r2SCAN gives Al1 Mg8 Zn2 (space group Immm) an ε2^inter(0.5 eV) of 109, an ε2^inter(0.75 eV) of 60, an ε2^inter(1 eV) of 44, an ε2^inter(1.25 eV) of 58, an ε2^inter(1.5 eV) of 59 and an ε2^inter(2 eV) of 24.
r2SCAN gives Sc2Se3 (scandium sesquiselenide) (space group Immm) a calculated smallest valence-to-conduction band separation at the same k-point of 1.57 eV. When Sc2Se3 (Fddd) is measured, the band gap is 2.13 eV.
r2SCAN gives Ag1 Ga2 Sn2 (space group P4/mbm) an Ag 4d projected DOS at the Fermi level (states/eV per Ag atom) of 0.058, a Ga 4s projected DOS at the Fermi level (states/eV per Ga atom) of 0.099, a Ga 4p projected DOS at the Fermi level (states/eV per Ga atom) of 0.32, a Sn 5s projected DOS at the Fermi level (states/eV per Sn atom) of 0.098 and a Sn 5p projected DOS at the Fermi level (states/eV per Sn atom) of 0.40.
r2SCAN gives Sr2YPt4Ga3 (space group P-4m2) an intensity reflection coefficient at 450 nm of 47 %, an intensity reflection coefficient at 550 nm of 46 %, an intensity reflection coefficient at 633 nm of 54 % and an intensity reflection coefficient at 650 nm of 56 %.
r2SCAN gives Hf1 In5 Ru1 (space group P4/mmm) a magnitude of the Ru quadrupole coupling constant of 23.7 MHz and a highest Ru NQR frequency of 7.12 MHz.
r2SCAN+rVV10 predicts that Ir3 Pd1 Se8 (space group C2/m) has a plasma frequency ωp of 3.48 eV, a √⟨v_F²⟩ of 4.63 ×10⁵ m/s, a λ × ρ0 of 20.2 ×10⁻¹⁶ Ω m², an ωp,min of 2.85 eV, a largest intraband plasma frequency of 3.84 eV and a ρλ along the most favorable axis of 17.8 ×10⁻¹⁶ Ω m².
r2SCAN+rVV10 gives Ag2 Ge1 Hg1 S4(103) surface (space group I-4) (remark: perhaps lowered by a distortion) an E_surf of 0.5 J/m^2.
r2SCAN+rVV10 with HSE06 band edges predicts that monolayer ZrSe2 stacked on monolayer MoS2 has an electron barrier from MoS2 into ZrSe2 of -0.734 eV.
DD-RSH-CAM gives Rb on Dy's site in RbDyO2 (space group R-3m) (remark: further charges may be stable; 4f levels left out) a charge-state transition level (-/2-) referenced to the VBM of 2.66 eV and a charge-state transition level (-/2-) under the CBM of 4.04 eV.
r2SCAN gives Y4IrGe3 (space group Pmm2) a real part of the relative permittivity at 633 nm of -0.49 and an imaginary part of the dielectric constant at a wavelength of 633 nm of 16.
r2SCAN+rVV10 gives C44H22F4N4 (space group P-1) a ⟨V_Bader⟩(C) of 9.7 Å3, a ⟨V_Bader⟩(H) of 6.7 Å3, a ⟨V_Bader⟩(N) of 22.3 Å3 and a ⟨V_Bader⟩(F) of 14.9 Å3.
r2SCAN+rVV10 with HSE06 band edges gives TiC(100) [Fm-3m]/BaSnO3(110) [Pm-3m], coincidence cell 4 (remark: this method failed a lab check: a barrier's change between two metals on one substrate) a Schottky barrier Φn of -0.304 eV and a Schottky barrier Φp of 2.89 eV.
HSE06+SOC predicts that positive charge carriers (holes) in Ba2 I2 O1 (space group Ibam) has a maximum power factor divided by relaxation time at room temperature with a Seebeck coefficient magnitude of at least 100 μV/K of 5.0 ×10¹⁰ W/(m K² s).
r2SCAN predicts that Se substituting for O in Zr3O (space group P6322) (1 in 6) has a substitution energy E_sub of 4.4 eV.
HSE06 predicts that La in place of Ni at the interface of NiSi(100) on Si(111) (1.3×10¹⁴ per cm²) (remark: another sort of site lies lower; the contact is strongly strained; an idealized interface; the same calculation in r2SCAN failed its lab check) has an energy for Si-site substitution in the second atomic layer of Si with respect to the main interfacial site of -0.86 eV, an E(X_Ni, interface) − E(X, main interface site) of -0.02 eV, a relative energy for Ni-site substitution in the fourth NiSi atomic layer (main interface site = 0) of 0.00 eV and a ΔE (substituting for Ni in bulk NiSi, relative to the main interface site) of 2.43 eV.
r2SCAN predicts that Ag2 Fe1 Ge1 S4 (space group I-4) has an energy separation to the next valence band of the same spin of 0.49 eV.